First-principles data

[r2SCAN+rVV10] BaCa₄Te₅ (C2/m): shear modulus G = 24.4 GPa, modulus of elasticity in tension = 60.6 GPa, Poisson coefficient = 0.24, ρ = 4.55 g/cm3, hydrostatic bulk modulus = 39.0 GPa, universal anisotropic index = 0.74
[r2SCAN+U+rVV10] V2O5 (P21/m): shear modulus G = 29.5 GPa, modulus of elasticity in tension = 74.7 GPa
[DFT-r2SCAN] La₃Pd₂In₉ (Immm): shear modulus G = 33.2 GPa, modulus of elasticity in tension = 85.2 GPa, Poisson coefficient = 0.28, ρ = 7.94 g/cm3, hydrostatic bulk modulus = 64.0 GPa, universal anisotropic index = 0.67
[DFT-r2SCAN] LaRh₆GeAs₃ (P6̄m2): shear modulus G = 66.7 GPa, modulus of elasticity in tension = 179 GPa, Poisson coefficient = 0.34, ρ = 10 g/cm3, hydrostatic bulk modulus = 189 GPa, universal anisotropic index = 0.16
[DFT-r2SCAN] HfZr₇O₁₂S₄ (P2₁): shear modulus G = 97 GPa, modulus of elasticity in tension = 250 GPa
[DFT-r2SCAN] Rh₄Cu₃ (I4/mmm): shear modulus G = 92.3 GPa, modulus of elasticity in tension = 242 GPa, Poisson coefficient = 0.31, ρ = 11.1 g/cm3, hydrostatic bulk modulus = 213 GPa
[DFT-r2SCAN] La₃Ga₂Al (P4/mmm): shear modulus G = 31.1 GPa, modulus of elasticity in tension = 78.4 GPa, Poisson coefficient = 0.26, ρ = 5.95 g/cm3, hydrostatic bulk modulus = 54.8 GPa, universal anisotropic index = 1.4
[DFT-r2SCAN] TaFeAs (Pnma): shear modulus G = 82 GPa